With r²SCAN, we obtain for TiTe in P63/mmc (remark: the magnetic order is undecided) a total magnetic moment of 0.00 μB/formula unit. With HSE06+D3, we obtain for La₅Si₃ in I4/mcm a total magnetic moment of 0.02 μB/formula unit. Calculations on GaCoLuO₄ in Cm with vdW-DF-cx yield a total magnetic moment of 0.00 μB/formula unit. Calculations on o-phosphorus pentoxide in Fdd2 with GGA-PBE yield a total magnetic moment of 0.00 μB/formula unit. Calculations on Cr₄MgCoO₈ in F4̄3m with mBJ (remark: not the ground state) yield a total magnetic moment of 15.00 μB/formula unit. With r²SCAN+U, we obtain for MoSrSiO₅ in C2/c a total magnetic moment of 0.00 μB/formula unit. With r²SCAN+rVV10, we obtain for Nb₃MnSe₈ in P6₃/mmc a total magnetic moment of 0.00 μB/formula unit. With r²SCAN, we obtain for CuPt₃Ni₁₂ in P4/mmm a total magnetic moment of 10.20 μB/formula unit. Calculations on GaCo₂La₅ in I4/mcm with r²SCAN yield a total magnetic moment of 0.00 μB/formula unit. With r²SCAN, we obtain for CoZnGa in Pmmm a total magnetic moment of 0.00 μB/formula unit. Calculations on Ta₂MnMg₂O₈ in C2/c with r²SCAN yield a total magnetic moment of 0.00 μB/formula unit. Calculations on PtVSe₂Te₂ in Pm with HSE (remark: another spin order may be lower) yield a total magnetic moment of 1.01 μB/formula unit. With BLYP, we obtain for MnNi5Zn6 in Immm a total magnetic moment of 3.19 μB/formula unit. With r²SCAN, we obtain for Sc₈Bi₃Ba₂₀O₂₈ in Pmmm a total magnetic moment of 0.00 μB/formula unit. Calculations on CeKSe₂ in R3̄m with r²SCAN+rVV10 yield a total magnetic moment of 1.0 μB/formula unit. Calculations on GeSbTe₃ in Pc with HSE yield a total magnetic moment of 0.00 μB/formula unit.